- KSnSb in P6$_3$mc: DFT (r2SCAN) bulk modulus B 24 GPa
- Hg2Te2Se3S in Cm, +0.75% biaxial strain in the (001) plane: r2SCAN+D3(BJ) longest Se bond length in the first coordination shell 2.817 Å, strain component in the direction normal to (001) -0.376 %
- NbVMn2 in P4/mmm: DFT (r2SCAN) saturation magnetic polarisation J$_s$ 0.29 T, spin polarization at E$_F$ 9 %
- Li$_2$Nb$_2$SeS$_3$ in P3m1, at 600 K: DFT (r2SCAN) median phonon group velocity (heat-carrying modes, κ$_{max}$ direction) 2.5 km/s, median τ of heat-carrying phonons along the κ$_{max}$ direction 4.4 ps
- Ba$_2$Au$_4$InSn$_3$ in P$\bar{4}$m2: DFT (r2SCAN) real dielectric function ε$_1$(633 nm) -6.2, imaginary relative permittivity (2nk) at 633 nm 18
- m-HfO$_2$, complex formed by a substitutional carbon impurity at the oxygen site and a substitutional niobium impurity at the hafnium site: DFT (r2SCAN) metastable charge-state transition level (2+/+) referenced to the VBM 2.07 eV, metastable charge-state transition level (+/0) referenced to the VBM 1.77 eV, metastable acceptor ionization energy (0/-) 1.78 eV
- MgNiZn$_2$ in I4/mmm: DFT (r2SCAN) average Bader volume per Mg atom 5.3 Å^3, average Bader volume per Ni atom 17.0 Å^3, average Bader volume per Zn atom 16.0 Å^3
- C$_{16}$H$_{11}$ClOSe in P$\bar{1}$: r2SCAN+rVV10 2p orbital population per C atom (occupied states) 2.8, DOS-weighted average of E − E$_{VBM}$ over occupied C 2p states -4.77 eV, 1s orbital population per H atom (occupied states) 0.7, DOS-weighted average of E − E$_{VBM}$ over occupied H 1s states -5.93 eV, 2p orbital population per O atom (occupied states) 4.8, DOS-weighted average of E − E$_{VBM}$ over occupied O 2p states -2.12 eV
- Y$_3$IrAg in Fmmm: DFT (r2SCAN) 44 component of the elastic stiffness tensor in Voigt notation 21.3 GPa, 55 component of the elastic stiffness tensor in Voigt notation 7.6 GPa, 66 component of the elastic stiffness tensor in Voigt notation 5.5 GPa
- Hf$_2$Ni$_2$InBi in I$\bar{4}$2d: DFT (r2SCAN) E(VB) − E(VB−1) 0.00 eV
- Ta$_3$SnC$_2$ in P6$_3$/mmc: DFT (r2SCAN) L* 81, redness (a*) 0.00, CIELAB yellow-blue coordinate b* 5, chroma in the CIE L*a*b* colour space 5
- ScCuIn$_2$ in Cmcm: DFT (r2SCAN) reflection dip wavelength λ$_{dip}$ 480 nm, reflectivity at the dip 49 %
- V6SnAs in Pm-3: DFT (r2SCAN) calculated E$_{gap}$ with SO coupling 0.00 eV
- SrAg$_2$TiS$_4$ in I222: DFT (r2SCAN) distance to the convex hull 17 meV per atom, cohesive energy (E$_{coh}$) 4.21 eV/atom, crystal density 4.35 g/cm^3
- TaNSe in C2/m: DFT (r2SCAN) V/N 20.4 Å³ per atom
- Pd$_4$PtAu in P4/mmm: DFT (r2SCAN) real dielectric function ε$_1$(633 nm) -16, imaginary relative permittivity (2nk) at 633 nm 19
- HfNi$_9$Al$_2$ in P4/mmm: r2SCAN+SOC magnetic polarization J (spin only) 0.13 T
- monoclinic SrZnPtO4 in P2/m, No. 10: OFR2 (remark: doubtful) m$_h$* (harmonic average over directions) 1.089 m_0
- Ca$_2$Cr$_3$O$_8$ in P$\bar{1}$: r2SCAN+U electric field gradient (EFG) V$_{zz}$ at calcium nuclei -3.14 ×10²¹ V/m², η of the EFG at Ca 0.53, Ca quadrupolar coupling magnitude 3.10 MHz, highest ν$_{NQR}$(Ca) 0.644 MHz
- Al(111)/NaCl(110) (rock salt structure) interface: r2SCAN+rVV10 with HSE06 band edges n-type Schottky barrier 2.42 eV
- SrAuBi$_2$ in Cmcm: r2SCAN+rVV10 N(E$_F$) 0.31 per eV per atom
- stannite-type Cu$_2$ZnSiTe$_4$: r2SCAN+rVV10 lowest antisite pair formation energy 0.16 eV
- La$_2$PtCu$_3$Al$_4$ in P$\bar{4}$m2: DFT (r2SCAN) shear modulus 36.9 GPa, elastic modulus 98.0 GPa, Poisson's ratio 0.33, crystal density 6.78 g/cm^3, bulk modulus 94.3 GPa, universal elastic anisotropy (A$_U$) 0.60
- PdO$_2$ in Pnnm, electrons: r2SCAN+SOC (remark: The undoped crystal's own electrons and holes change the coefficient by 10 μV/K or more up to 10²⁰ per cm³ at 600 K and up to 10²⁰ at 900 K, and the second set's often at heavier doping and lower temperature too. Those values hang on the gap, and on giving electrons and holes the same relaxation time. r2SCAN usually makes a gap too narrow. HSE06 gives these bands a gap of 1.41 eV) maximum power factor per unit relaxation time (PF/τ) at 300 K 25 ×10¹⁰ W/(m K² s), maximum power factor per unit relaxation time (PF/τ) at 600 K 67 ×10¹⁰ W/(m K² s), maximum power factor per unit relaxation time (PF/τ) at 900 K 100 ×10¹⁰ W/(m K² s)
- LaPtAl6 in P4/mmm: DFT (r2SCAN) N(E$_F$) 0.22 per eV per atom
- Ti8Ta in I4/mmm: r2SCAN+D3(BJ) calculated energy gap 0.00 eV
- P42/mmc PtS(101) on P21/m HfS3(001): r2SCAN+rVV10 with HSE06 band edges valence band offset E$_v$(film) − E$_v$(substrate) 1.41 eV, conduction band offset E$_c$(film) − E$_c$(substrate) 1.04 eV
- YPt$_2$Si$_2$ in Fmmm: DFT (r2SCAN) bare conduction-electron plasma energy E$_p$ 5.11 eV, minimum principal-axis bare plasma energy ħω_p,min 3.83 eV, energy of the lowest-lying plasmon 16.78 eV, LSPR quality factor −ε′/ε″ (λ = 633 nm) 0.04, solar absorptance of an opaque sample 42 %, fraction of daylight transmitted by a 10-nm-thick film 29 %
- InGaZnO$_4$ in P2/m, complex formed by a substitutional nitrogen impurity at the oxygen site and the indium vacancy, an ordered alloy: hybrid DFT (HSE06) (remark: N_O–v_In(+2) may not be converged) E$_{bind}$ for Fermi level in the middle of the gap (energy released on pairing) 4.44 eV
- Mg$_2$TeS$_4$ in Fdd2: DFT (r2SCAN) electric field gradient (EFG) V$_{zz}$ at magnesium nuclei 0.64 ×10²¹ V/m², η of the EFG at Mg 0.67, Mg quadrupolar coupling magnitude 3.06 MHz, highest ν$_{NQR}$(Mg) 0.855 MHz, electric field gradient (EFG) V$_{zz}$ at tellurium nuclei -9.55 ×10²¹ V/m², η of the EFG at Te 0.87
- Ba2Zn4AlSi3 in P-4m2: DFT (r2SCAN) ΔE$_f$ -0.32 eV/atom
- LaOsH$_6$ in R$\bar{3}$m: MACE-MPA-0 (machine-learned potential) (remark: doubtful: it relaxed to a cell whose proportions differ from the given one's by over 8%) frequency of the lowest Γ-point optical mode (negative values denote imaginary frequencies) -362.3 1/cm